Calculated properties

When Sr2Ca3Ga5Si5 (space group P-6m2) is calculated with DFT (r2SCAN), the bulk modulus B0 is 60 GPa.
We ran r2SCAN+rVV10 on Sr2As (space group I4/mmm) and found that its bulk modulus B0 is 35 GPa.
We ran DFT (r2SCAN) on CoMo3S8 (space group P3m1) and found that its bulk modulus B0 is 41 GPa.
We ran DFT-PBEsol on orthorhombic W2NbIr (space group Ama2, no. 40) and found that its bulk modulus B0 is 300 GPa.
When orthorhombic SmMoO3 (space group Cmcm, no. 63) is calculated with r2SCAN+U, the bulk modulus B0 is 190 GPa.
When hexagonal Ba2NiCuAs2 (space group P-6m2, no. 187) is calculated with PET-OMat-S (machine-learned potential), the bulk modulus B0 is 55 GPa.
When hexagonal Sc5Ru19P12 (space group P-62m, no. 189) is calculated with DFT (r2SCAN), the bulk modulus B0 is 231 GPa.
When rhombohedral Zr6Ti12O (space group R-3m, no. 166) is calculated with DFT (r2SCAN), the bulk modulus B0 is 111 GPa.
When tetragonal Co2MnAl (space group P4/mmm, no. 123) is calculated with hybrid DFT (HSE06) (remark: doubtful), the bulk modulus B0 is 106 GPa.
When La4ZnGaN (space group Cmcm) is calculated with DFT (r2SCAN), the bulk modulus B0 is 57 GPa.
We ran DFT (r2SCAN) on trigonal Sr3OS2 (space group P-3m1, no. 164) and found that its bulk modulus B0 is 60 GPa.
We ran DFT (r2SCAN) on tetragonal Zr4ZnGa (space group P4/mcc, no. 124) and found that its bulk modulus B0 is 106 GPa.
When orthorhombic Sr2AgF6 (space group Cmce, no. 64) is calculated with DFT (r2SCAN), the bulk modulus B0 is 68 GPa.
When orthorhombic BaRu2Ge2 (space group Fddd, no. 70) is calculated with DFT (r2SCAN), the bulk modulus B0 is 104 GPa.
We ran DFT (r2SCAN) on Ni3TeSe (space group P21/m) and found that its bulk modulus B0 is 85 GPa.
When hexagonal V2WB6 (space group P6/mmm, no. 191) is calculated with DFT-PBEsol, the bulk modulus B0 is 315 GPa.
When Hf6MnSb2 (space group P-62m) is calculated with DFT (r2SCAN), the bulk modulus B0 is 120 GPa.
We ran PET-OMAD-S (machine-learned potential) on monoclinic In2Al3GaP6 (space group Cm, no. 8) and found that its bulk modulus B0 is 68 GPa.
When trigonal Zr2N2Po (space group P-3m1, no. 164) is calculated with r2SCAN+rVV10, the bulk modulus B0 is 132 GPa.
We ran MACE-MPA-0 (machine-learned potential) on Ta2Mo3 (space group C2/m) and found that its bulk modulus B0 is 290 GPa.
We ran DFT-PBEsol on trigonal ordered PbSi0.25Ge0.75 (space group P3m1, no. 156) and found that its bulk modulus B0 is 43 GPa.
When hexagonal Ni6CuSn (space group P-6m2, no. 187) is calculated with DFT (r2SCAN), the bulk modulus B0 is 187 GPa.
When BaScPd (space group P4/nmm) is calculated with DFT (r2SCAN), the bulk modulus B0 is 16 GPa.
When hexagonal SrMg6In4 (space group P-6m2, no. 187) is calculated with DFT (r2SCAN), the bulk modulus B0 is 41 GPa.